Computed values

Q: What does PBEsol, quasi-harmonic to first order, at constant pressure give for Cu4Zr3Ge2 (P-62m, no. 189)?
A: The heat capacity at constant pressure at 300 K by PBEsol is 216.9 J/(mol K).

Q: What does PBEsol give for zinc-blende CdTe (F-43m)?
A: The overall Grueneisen parameter (T = 300 K) is 0.534, the Cp (300 K) is 48.80 J/(mol K) and the entropy at 298.15 K is 94.82 J/(mol K).
Measurements on it find a Grüneisen parameter of -0.85 (limit T to 0 K, from thermal data), a heat capacity of 50.4 J/(mol K) (300 K) and a standard entropy of 100.4 J/(mol K) (298 K).

Task: estimate the PBEsol, harmonic, at constant volume result for Tc2ThSi2 (I4/mmm, no. 139) (element: Tc).
Answer: harmonic lattice specific heat at 298 K computed with the PBEsol functional 111.5 J/(mol K)

Task: estimate the PBEsol result for SnGa3Ca3Ge2H3 (R3, no. 146).
Answer: isotropically averaged linear thermal expansion coefficient (TEC) at room temperature 16.38 10⁻⁶/K, overall Grueneisen parameter (T = 300 K) 1.311, Cp (300 K) 241.1 J/(mol K) and entropy at 298.15 K 338.4 J/(mol K)

Task: estimate the PBEsol result for SnOS (P2_13, no. 198).
Answer: softest optical mode frequency at q = 0 (negative if unstable) 103.3 1/cm, isotropically averaged linear thermal expansion coefficient (TEC) at room temperature 8.552 10⁻⁶/K, overall Grueneisen parameter (T = 300 K) 1.225, Cp (300 K) 64.74 J/(mol K) and entropy at 298.15 K 77.61 J/(mol K)

Task: estimate the LDA result for CsCl-type TlCa.
Answer: isotropically averaged linear thermal expansion coefficient (TEC) at room temperature 18.61 10⁻⁶/K, overall Grueneisen parameter (T = 300 K) 1.568, Cp (300 K) 50.54 J/(mol K) and entropy at 298.15 K 94.08 J/(mol K)

Task: estimate the PET-OMAD-S (machine-learned potential) result for AlAu2Sc (Fm-3m, no. 225).
Answer: softest optical mode frequency at q = 0 (negative if unstable) 67.62 1/cm, isotropically averaged linear thermal expansion coefficient (TEC) at room temperature 17.21 10⁻⁶/K, overall Grueneisen parameter (T = 300 K) 2.659, Cp (300 K) 99.16 J/(mol K) and entropy at 298.15 K 174.44 J/(mol K)

Q: What does PBEsol, harmonic give for Li7Si2 (P-3m1)?
A: The ratio of upper to lower edge frequency of the lowest phonon band gap (PBEsol, 1 if no gap) is 1, the PBEsol zero-point energy is 53.9 meV atom⁻¹, the PBEsol vibrational entropy S_vib at 298 K is 189.0 J/(mol K) and the harmonic lattice specific heat at 298 K computed with the PBEsol functional is 188.1 J/(mol K).

Q: What does a learned potential, quasi-harmonic to first order, at constant pressure, on a structure that the potential relaxed and DFT didn't give for AlTi2C MAX phase (P6_3/mmc, no. 194)?
A: The constant-pressure heat capacity at room temperature from a machine-learning potential is 78.4 J/(mol K).
Experiment gives it a heat capacity of 78 J/(mol K) (ceramic, 298 K).

Task: estimate the harmonic phonons (r2SCAN+U, with PBE+U's Born charges) result for CrCuF6 (R-3, no. 148).
Answer: mean phonon wavenumber at the r²SCAN+U level 315 1/cm, highest lattice vibrational frequency from r2SCAN with a Hubbard U correction 555 1/cm, phonon zero-point energy EZP from r2SCAN with a Hubbard U correction 58.7 meV atom⁻¹ and phonon heat capacity at 298 K in the harmonic approximation (r2SCAN+U) 161.6 J/(mol K)

Q: What does PBEsol give for VWN2 (P-6m2, no. 187)?
A: The softest optical mode frequency at q = 0 (negative if unstable) is 212.1 1/cm, the isotropically averaged linear thermal expansion coefficient (TEC) at room temperature is 4.954 10⁻⁶/K, the α⊥c(300 K) is 4.843 10⁻⁶/K, the CTE ∥ c at room temperature is 5.175 10⁻⁶/K, the overall Grueneisen parameter (T = 300 K) is 1.692 and the Cp (300 K) is 74.36 J/(mol K).

Task: estimate the PBEsol result for magnesium selenide (MgSe) (Cmc2_1, no. 36).
Answer: isotropically averaged linear thermal expansion coefficient (TEC) at room temperature 3.757 10⁻⁶/K, overall Grueneisen parameter (T = 300 K) 0.370, Cp (300 K) 46.06 J/(mol K) and entropy at 298.15 K 66.96 J/(mol K)
Measurements on MgSe (phase not stated) find a standard entropy of 62.8 J/(mol K) (298 K). Measurements on MgSe (rock salt, Fm-3m) find a heat capacity of 47.98 J/(mol K) (298 K).